Calculated properties

Sb$_2$TeS$_2$ (space group C2/m) by r2SCAN+rVV10 -> mean Bader basin volume (Sb) 25.2 Å³, mean Bader basin volume (Te) 34.4 Å³, mean Bader basin volume (S) 30.1 Å³
AgAuZn$_6$ (space group P$\bar{6}$m2) by DFT-r2SCAN -> formation energy -0.09 eV/atom
LaCo$_2$Al$_2$B (space group P4/mmm) by r2SCAN + spin-orbit coupling -> spin magnetisation 0.20 T
In2GaP3 (space group Pmm2), Ge substituting for P (site 4 of 4), 1 in 12 by DFT (LDA) (remark: doubtful: it includes the strain energy of another functional's geometry) -> substitution energy 1.39 eV
Ti$_5$VS$_{10}$ (space group P$\bar{1}$) by DFT-r2SCAN -> shear modulus 45.3 GPa, Young's modulus 108 GPa, Poisson ratio 0.19, density 3.43 g/cm³, hydrostatic bulk modulus 54.9 GPa, universal anisotropy index 0.51
BiTa$_2$O$_6$F (space group Imma) by DFT-r2SCAN (remark: has imaginary modes; without LO-TO splitting) -> highest zone-center phonon frequency 909 cm-1
TaRuPt$_4$ (space group F$\bar{4}$3m) by DFT-HSE06 -> lowest optical phonon at the zone centre (negative if imaginary) -60.37 cm⁻¹
LiAc$_2$BiO$_6$ (space group P2$_1$/c) by DFT-HSE06 -> computed least direct gap 3.86 eV, computed band gap with spin-orbit coupling 3.63 eV, computed least direct gap with spin-orbit coupling 3.88 eV
TmTe$_2$ (space group P4/nmm) by r2SCAN+rVV10 -> colour CIELAB (L*) 59, colour CIELAB (a*) 8, colour CIELAB (b*) -10, colour CIELAB (C*) 13
La8Rh5Ag (space group I-4), Cu substituting for Rh (site 2 of 2), 1 in 10 by r2SCAN+SOC -> density of states within about 0.4 eV of the Fermi level 0.709 states/eV per atom
NaBeF$_3$ (space group C2/c) by DFT-HSE06 -> computed least direct gap 9.55 eV, computed band gap with spin-orbit coupling 9.54 eV
BaNi$_2$(PO$_4$)$_2$ (space group R$\bar{3}$), at T = 600 K by r2SCAN+U -> lattice thermal conductivity 2.6 W/(m K), isotopically pure lattice thermal conductivity 2.6 W/(m K), lattice thermal conductivity in 100 nm grains 2.3 W/(m K), lattice thermal diffusivity 0.87 mm²/s, isochoric heat capacity 3.03 MJ/(m³ K), heat capacity weighted anharmonic linewidth percent of frequency 3.6